Computed values

## L12 LuAl3 in Pm-3m, electrons
r2SCAN+SOC results
remark: The undoped crystal's own electrons and holes change the coefficient by 10 μV/K or more up to 10²¹ per cm³ at 300 K, up to 10²¹ at 600 K and up to 10²¹ at 900 K, and the second set's often at heavier doping and lower temperature too. Those values, of which some even have their sign reversed, hang on the overlap, and on giving electrons and holes the same relaxation time. r2SCAN can close a real gap. HSE06 gives these bands no gap
thermoelectric power (TEP) at 600 K with doping of 1e+18 per cubic centimetre: 0 uV/K
thermoelectric power (TEP) at 600 K with doping of 1e+19 per cubic centimetre: 0 uV/K
thermoelectric power (TEP) at 600 K with doping of 1e+20 per cubic centimetre: 0 uV/K
thermoelectric power (TEP) at 600 K with doping of 1e+21 per cubic centimetre: 1 uV/K